We ran r2SCAN on GaCr (I-4m2) and found that its total magnetic moment per formula unit is 0.00 μB. We ran r2SCAN+rVV10 on MnN2O2 (P-3m1) (remark: another spin order may be lower) and found that its magnetic moment is 3.0 μB/formula unit. When LiNiI4 (P2/m) is calculated with r2SCAN (remark: another spin order may be lower), the net magnetic moment per f.u. is 1.19 μB. We ran GAM on RhCsF6 (R-3) (remark: other calculations of this phase find no net moment) and found that its net magnetic moment per f.u. is 2.0 μB. When La23AuAl72 (P-6m2) is calculated with r2SCAN, the total spin moment is 0.00 μB per formula unit. When V2IrAlO8 (Cmm2) is calculated with r2SCAN+U, the magnetic moment is 0.00 μB/formula unit. We ran HSE06 on CoPt2 (I4/mmm) and found that its M_tot is 2.63 μB per formula unit. We ran HSEsol on SiB4Se4 (I-4) and found that its net moment per formula unit is 0.00 μB.